First-principles data

We ran PBE0 on Y on Zr's site next to Y on Zr's site in monoclinic ZrO2 (P21/c) (remark: the host may rearrange around Y_Zr–Y_Zr(+2); the host may rearrange around Y_Zr–Y_Zr(+1)) and found that its (+1/+2) thermodynamic transition level above the valence band edge is 0.65 eV.

We ran DFT-HSE06 on O vacancy in pyrochlore Sc2Si2O7 (Fd-3m) (site 48f at 0.43 0.12 0.12) (remark: further charges may be stable) and found that its (0/+2) thermodynamic transition level above the valence band edge is 4.13 eV and its (0/+2) thermodynamic transition level below the conduction band edge is 1.54 eV.